Computed values

DFT-r2SCAN gives BaCu3Zn [P21/m] an electron occupation of the 5p subshell per barium atom of 6.0, an occupied Ba 5p band center relative to the Fermi level of -13.97 eV, an electron occupation of the 3d subshell per copper atom of 9.8, an occupied Cu 3d band center relative to the Fermi level of -2.96 eV, an electron occupation of the 3d subshell per zinc atom of 10 and an occupied Zn 3d band center relative to the Fermi level of -7.35 eV. an independent-particle absorption spectrum (r2SCAN, shifted to HSE06's gap) gives AlNb2O6 [P42/mnm] an independent-particle birefringence Δn in the long-wavelength limit of 0.580, a polarization anisotropy of the absorption onset of 0.01 eV, a n(0) (IPA) of 2.49, an independent-particle electronic dielectric constant of 6.22, a theoretical maximum solar cell efficiency for a film 50 nm thick of 15.7 % and a calculated absorption onset offset E_onset − Eg of 0.03 eV. r2SCAN+U gives Na3Mn(CO3)(PO4) [P21/m] a C44 of 3.4 GPa, a C55 of 37.1 GPa, a C66 of 26.6 GPa, a C15 of -6.5 GPa, a C25 of -3.1 GPa and a C35 of -1.6 GPa. DFT-r2SCAN predicts that LaNiAuGa [R3m] has a density ρ of 9.424 g cm⁻³, a mean nearest-neighbour (NN) spacing of 2.688 Å, a lattice parameter a of 4.306 Å, a lattice parameter c of 15.28 Å and a mean bond length between the Au site and its 10 nearest neighbours of 2.883 Å. DFT-r2SCAN gives Ca2MnGa3 [Cmcm] a modulus of the manganese nuclear quadrupole coupling e²Qq/h of 7.44 MHz and a highest nuclear quadrupole resonance frequency of manganese of 2.16 MHz. DFT-HSE06 gives the (11-20) surface plane of NaTbSe2 [R-3m] (thickness t = 8.2 Å) a magnetic moment per atom of 1.5 μ_B/atom. r2SCAN+U predicts that Li3Mg2PuO6 [C2/m] has an E_above_hull of 51 meV atom⁻¹ and a density ρ of 5.57 g cm⁻³. DFT-r2SCAN predicts that HfRhGe [Pnma] has an E_surf for the lowest-energy termination of the most easily formed face of 1.77 J m-2 and a Φ (lowest-energy face, lowest-energy termination) of 4.63 eV.